{"formula": "tetragonal Lu2CdS4", "sg": "I-42d", "xc": "r2SCAN", "magnetic moment [μB/atom]": 0.00}
{"formula": "orthorhombic LaPS", "sg": "Pnma", "case": "absolute temperature 300 K", "xc": "r2SCAN", "cubic forces at classical thermal displacements percent of harmonic": 17, "four phonon percent of heat carrying phonons scattering": 4, "tunnelling percent of conductivity": 3}
{"formula": "monoclinic Li2Mn3TeO8", "sg": "C2/c", "xc": "r2SCAN+U shifted to the HSE06 gap", "refractive index at 589 nm (along b)": 2.08, "refractive index at 589 nm (perpendicular to the bc plane)": 2.11, "refractive index at 589 nm (along c)": 2.30}
{"formula": "tetragonal ordered Mg0.25Hg0.75S", "sg": "P-4m2", "xc": "PET-MAD-S 1.6 (machine-learned potential)", "lowest optical phonon at the zone centre (negative if imaginary) [cm⁻¹]": 21.85, "mean lattice thermal conductivity at 300 K [W/(m K)]": 1.191, "lattice thermal conductivity across the c axis at 300 K [W/(m K)]": 1.402, "lattice thermal conductivity along the c axis at 300 K [W/(m K)]": 0.770, "mean lattice thermal conductivity at 300 K with a single isotope of each element [W/(m K)]": 1.211}